ordered InSe0.75S0.25 (space group R3m, #160), ε_biax = +2% in the (0001) plane / DD-r2SCANH / theoretical VBM–CBM gap: 1.15 eV
La2W3O12 (space group C2/c) / HSE / theoretical VBM–CBM gap: 5.35 eV
Cu2TiSe2Te (space group Imm2, #44) / mBJ / theoretical VBM–CBM gap: 0.59 eV
Ti2HfMoC4 (space group C2/m), (010) surface, 4.6 Å film / HSE / theoretical VBM–CBM gap: 0.00 eV
PtS2O8 (space group C2/m) / HSE06+D3 / theoretical VBM–CBM gap: 3.62 eV
Ag3Bi3TiSe8 (space group R-3m, #166) / HSE / theoretical VBM–CBM gap: 0.91 eV
Nb10Pb7 (space group P-31m) / HSE / theoretical VBM–CBM gap: 0.00 eV
FrNi(CO3)2 (space group R-3, #148) / HSE / theoretical VBM–CBM gap: 0.00 eV
Ti6AlSn (space group P-6m2, #187), m/n superlattice, m = 1, n = 1 / HSE / theoretical VBM–CBM gap: 0.00 eV
YMg5Cu2 (space group Immm, #71) / r²SCAN / theoretical VBM–CBM gap: 0.00 eV
sodium pyrosilicate (space group P2/c, #13), +2% (001) biaxial strain, out-of-plane dimension fixed / DD-r2SCANH / theoretical VBM–CBM gap: 7.25 eV
Al3B3N3SbP2 (space group P31m, #157), ε_biax = -0.75% in the (0001) plane / TASK / theoretical VBM–CBM gap: 1.27 eV
NbMnAl (space group P63/mmc, #194), treated as non-magnetic / HISS / theoretical VBM–CBM gap: 0.00 eV
ordered In0.375Al0.625As (space group P-4, #81) / HSE / theoretical VBM–CBM gap: 1.87 eV
YZnSn (space group P63/mmc, #194) / TM / theoretical VBM–CBM gap: 0.00 eV
GaSnMoO6 (space group P42nm) / r2SCAN+U / theoretical VBM–CBM gap: 2.00 eV
chalcopyrite lithium indium telluride / HSE / theoretical VBM–CBM gap: 2.26 eV; vs measured: band gap 1.46 eV (chalcopyrite)
Al2(HPO3)3·4H2O (space group P21, #4) / HSE / theoretical VBM–CBM gap: 7.80 eV
SrAgBiSe3 (space group P21/m, #11), (010)-oriented surface, 4.2 Å thin film / r²SCAN / theoretical VBM–CBM gap: 1.91 eV
Rb3NbSeTe3 (space group R3m, #160), ε_biax = -2.4% in the (0001) plane / evGW0@r2SCAN / theoretical VBM–CBM gap: 2.83 eV
Li3MnV(PO4)2F2 (space group P-1) / HSE / theoretical VBM–CBM gap: 2.75 eV
CsRbPtH2 (space group R3m, #160) / r2SCAN+rVV10 / theoretical VBM–CBM gap: 2.52 eV
TiAgGe2 (space group P4/nmm, #129) / PBEsol+DMFT / theoretical VBM–CBM gap: 0.00 eV
VAu3 (space group P4/mmm, #123), constrained to the NbAu3 lattice / HISS / theoretical VBM–CBM gap: 0.00 eV